Calculated properties

AsInK (space group C2/m) was studied in r2SCAN+rVV10, where its K 3p electron count per atom (filled states) equals 6.0, its barycentre of the filled part of the K 3p band referenced to the valence band edge Ev equals -14.90 eV, its In 5s electron count per atom (filled states) equals 1.1, its barycentre of the filled part of the In 5s band referenced to the valence band edge Ev equals -5.64 eV, its In 5p electron count per atom (filled states) equals 1.9 and its As 4s electron count per atom (filled states) equals 1.6. Within DFT-HSE06, silver zinc iodide (space group I-4) is found to have a calculated band gap of 3.16 eV. Within DFT-r2SCAN, the (100) surface of tetragonal spinel LiZnNbO4 (space group P4322) is found to have a surface energy per unit area of 0.79 J m⁻². 1L-SnS contacted by Ti(10-11) was studied in r2SCAN+rVV10 (remark: the sheet didn't stay whole), where its unrelaxed separation energy per unit area equals 5.13 J m⁻², its work function Φ of the contact equals 4.15 eV and its change in vacuum level upon adsorption of the 2D material equals 0.218 eV. CdMoN2 (space group P6_3/mmc) was studied in DFT-HSE06, where its calculated band gap equals 0.00 eV. Within PET-MAD-S 1.6 (machine-learned potential), Al2As3In2P (space group P3m1) is found to have a minimum optical phonon frequency ω_min at the Γ point (imaginary modes negative) of 43.31 1/cm. Within DFT-r2SCAN, La2O4 (space group Amm2) is found to have a maximum Pockels coefficient r_max of 2.96 pm/V, a maximum electro-optic figure of merit n³r of 26.4 pm/V and a maximum n³r/ε with ε along the applied field of 1.93 pm/V. Na3S6Sc2Y (space group C2/m) was studied in DFT-r2SCAN, where its main component Vzz of the EFG tensor at Y equals 2.04 ×10²¹ V/m², its ηQ(Y) equals 0.10, its main component Vzz of the EFG tensor at Sc equals 0.21 ×10²¹ V/m², its ηQ(Sc) equals 0.30, its Sc quadrupolar coupling constant CQ (absolute value) equals 1.13 MHz and its max. NQR freq. (Sc) equals 0.240 MHz.